defect chalcopyrite Ga₂HgS₄ / r2SCAN+rVV10 / wavenumber of the lowest optical phonon at the Γ point 57 1/cm / highest optical phonon frequency for q → 0 including the nonanalytic term 392 1/cm
Na₂O₃Si (space group Cc, no. 9) / r2SCAN+rVV10 / wavenumber of the lowest optical phonon at the Γ point 89 1/cm / highest optical phonon frequency for q → 0 including the nonanalytic term 1096 1/cm
Cl₂O₃TeZn₂ (space group Pccn, no. 56) / r2SCAN+rVV10 / wavenumber of the lowest optical phonon at the Γ point 15 1/cm / highest optical phonon frequency for q → 0 including the nonanalytic term 804 1/cm / smallest eigenvalue of the total (electronic + ionic) static dielectric tensor 6.97
BiISe (space group P2₁/m, no. 11) / r2SCAN+rVV10 / wavenumber of the lowest optical phonon at the Γ point 23 1/cm / highest optical phonon frequency for q → 0 including the nonanalytic term 178 1/cm
B₆O₁₀Sr (space group Cm, no. 8) / r2SCAN+rVV10 / wavenumber of the lowest optical phonon at the Γ point -48 1/cm / highest optical phonon frequency for q → 0 including the nonanalytic term 1472 1/cm
Au₃CsK₂Sb₂ (space group R-3m, no. 166) / r2SCAN+rVV10 / wavenumber of the lowest optical phonon at the Γ point 36 1/cm / highest optical phonon frequency for q → 0 including the nonanalytic term 197 1/cm
Cl₄I₂K₂Te (space group I4/m, no. 87) / r2SCAN+rVV10 / wavenumber of the lowest optical phonon at the Γ point 31 1/cm / highest optical phonon frequency for q → 0 including the nonanalytic term 278 1/cm
CdGeP₂S₆ (space group R3, no. 146) / r2SCAN+D4 / wavenumber of the lowest optical phonon at the Γ point 38 1/cm / highest optical phonon frequency for q → 0 including the nonanalytic term 593 1/cm / smallest eigenvalue of the total (electronic + ionic) static dielectric tensor 19.03